BaFeCuGa5 (C2/m) / DFT (r2SCAN) (remark: doubtful: it includes the strain energy of another functional's geometry) / energy relative to the composition-weighted average of BaFe2Ga5 and BaCu2Ga5 in their Immm forms: -5.390 meV atom⁻¹